Ga3Ni12Pt [P4/mmm] | r2SCAN + SOC | Pt orbital moment for magnetization along the a axis 0.141 Bohr magnetons
Cu3O6Ru [R-3] | r2SCAN+U | calculated energy gap for the semiconducting spin direction 0.66 eV
tetragonal cobalt distannide (110)/tetragonal bismuth oxyfluoride (001) contact | r2SCAN+rVV10 with HSE06 band edges (remark: this method failed a lab check: a barrier's change between two metals on one substrate) | Schottky barrier Φp 3.63 eV
AgNiS3Sb [P212121], Ni_Sb center | r2SCAN with HSE06 band edges | zero-phonon line (ZPL) for hole capture at q = -1 0.95 eV | relaxation energy for hole capture in charge state -1 0.14 eV | mean energy of the phonons coupled to hole capture by a centre of charge -1 16 meV | lower bound on the Huang–Rhys factor S for hole capture in charge state -1 8.8 | classical NMP hole-capture barrier (initial charge state -1) 1.12 eV | free-to-bound emission peak (radiative hole capture, initial q = -1) 0.81 eV